[DFT-r2SCAN] Sc5PdGa4 (P4/mmm, tetragonal): cell volume V = 185.2 Å³, number of formula units Z = 1
[DFT-PBEsol] CoPdPt (Imm2, orthorhombic): cell volume (Z = 2) = 81.21 Å³
[r2SCAN+U] Ba3BiMnF5 (R-3m, rhombohedral): unit cell volume (hexagonal axes) = 1378 Å³, number of formula units Z = 6, volume per atom = 22.96 Å³
[DFT-r2SCAN] Pd7Cu4Ga (P-3m1, trigonal): unit cell volume = 164.7 Å³, number of formula units Z = 1, volume per atom = 13.73 Å³
[DFT-r2SCAN] Nb2O5 (Pmmn, orthorhombic): volume of the conventional unit cell (14 atoms) = 196.4 Å³
[r2SCAN+rVV10] ScRuAs (P-62m): volume of the conventional unit cell = 144.1 Å³, number of atoms in the cell = 9, volume per atom = 16.01 Å³
[r2SCAN+rVV10] ordered GaAs0.5P0.5 (Pmc21, orthorhombic): conventional cell volume = 170.0 Å³, number of atoms in the cell = 8
[DFT-PBEsol] IrPTe (Pmn21, orthorhombic): unit cell volume (Z = 2) = 113.7 Å³
[PET-MAD-S 1.6 (machine-learned potential)] Mg8SeSTe6 (Pm): volume of the conventional unit cell = 498.7 Å³, number of formula units Z = 1
[DFT-r2SCAN] W3ReSi8 (P4/mmm, tetragonal): cell volume V (Z = 1) = 159.7 Å³, volume per atom = 13.31 Å³
[DFT-PBEsol] Ta3Al (Pm-3n): volume of the unit cell (Z = 2) = 136.5 Å³
[DFT-PBEsol] CaSc2HfO6 (R-3, rhombohedral): unit cell volume (hexagonal axes) = 413.5 Å³, number of atoms in the cell = 30
[DFT-r2SCAN] Hf2RhPt3 (P4mm): unit cell volume = 101.6 Å³, number of formula units Z = 1
[HISS] rock-salt UN (remark: doubtful): volume of the conventional unit cell = 130.3 Å³, number of atoms in the cell = 8
[DFT-r2SCAN] NaTlO (C2/m, monoclinic): volume of the unit cell = 233.9 Å³, number of formula units Z = 4
[r2SCAN+rVV10] Sr2AgAs2 (C2/m): cell volume V = 528.2 Å³, number of formula units Z = 4